First-principles data

crystal & symmetry & method & mean atomic volume [Å³/atom] \\
\hline
SrCoIn & Pnma & DFT-LDA & 21.2 \\
Ta$_{5}$Mo$_{2}$ & C2/m & r2SCAN meta-GGA & 17.3 \\